Simulation summary

r²SCAN+rVV10 gives ZnBe$_3$Te$_4$ (space group P3m1) a cell volume V of 190.6 Å³ and a number of atoms in the cell of 8.
DFT (PBE) gives ScInYN$_3$ (space group P3m1) a unit-cell volume of 78.50 Å³ and a number of atoms in the cell of 6.